Calculated properties

Task: estimate the PET-MAD-S 1.6 (machine-learned potential) result for orthorhombic Ti2NbGe6 (C222, #21) (remark: without LO-TO splitting).
Answer: top optical phonon 280 cm-1

Task: estimate the G₀W₀@r2SCAN result for monoclinic Ga4SnS7 (Pc, #7) (on the r2SCAN structure).
Answer: theoretical least direct gap 3.96 eV
As measured, Ga4SnS7 (Pc) has a band gap of 3.1 eV (monoclinic).

Q: What does r2SCAN meta-GGA give for tetragonal Cu4ZrS4 (I-42m, #121)?
A: The electron density of states mass is 1.7 m_e, the effective density of conduction states at 300 K is 5.5e+19 per cm³, the distance to the next conduction band is 0.29 eV, the hole mass is 2.6 m_e, the hole density of states mass is 7.5 m_e and the effective density of valence states at 300 K is 5.2e+20 per cm³.

Task: estimate the r2SCAN+rVV10 result for orthorhombic Ra2CdAs2 (Cmc2_1, #36).
Answer: mean Bader basin volume (Ra) 34.2 Å³, mean Bader basin volume (Cd) 24.5 Å³ and mean Bader basin volume (As) 40.2 Å³

Q: What does r2SCAN meta-GGA give for tetragonal Ca2Au4Ga3Al (P-4m2, #115)?
A: The elastic constant (C11) is 120 GPa, the elastic constant (C12) is 53.2 GPa, the elastic constant (C13) is 78.5 GPa, the elastic constant (C33) is 134 GPa, the elastic constant (C44) is 28.1 GPa and the elastic constant (C66) is 20.0 GPa.

Task: estimate the r2SCAN meta-GGA result for cubic Ba2Ru2O7(311) surface (Fd-3m, #227).
Answer: surface energy 0.3 J/m2

Task: estimate the r2SCAN shifted to the HSE06 gap result for hexagonal TlScS2 (P6_3/mmc, #194).
Answer: refractive index at long wavelengths 2.71, electronic permittivity 7.33, refractive index at 589 nm 2.92, birefringence at long wavelengths 0.096, birefringence at 589 nm 0.112 and onset of direct absorption at 1 per μm 3.23 eV

Q: What does r2SCAN+U give for monoclinic Ag2Mn3O8 (C2/m, #12)?
A: The nearest neighbours (Mn–O) is 1.85 Å and the nearest neighbours (Ag–O) is 2.15 Å.

Task: estimate the r2SCAN meta-GGA result for amorphous Co27Cr27Fe30Nb16 (remark: a learned potential made the glass; some cells are partly ordered).
Answer: density 7.85 g/cm³

Q: What does HSE06 hybrid DFT give for interstitial K in alpha-quartz SiO2 (P3221) (remark: shallow levels aren't counted)?
A: The highest stable charge is 1 e.

Q: What does r2SCAN meta-GGA give for orthorhombic LaYGa2 (Amm2, #38)?
A: The unscreened plasma energy of free electrons is 2.30 eV, the least unscreened plasma energy over polarisations is 2.06 eV, the lowest plasmon is 12.74 eV, the sunlight absorbed by an opaque piece is 49 %, the daylight through a 10 nm film is 26 % and the width of hyperbolic range is 0.00 eV.

Task: estimate the r2SCAN+U result for Sr2LuWO6 (C2/m).
Answer: volume 14 Å³/atom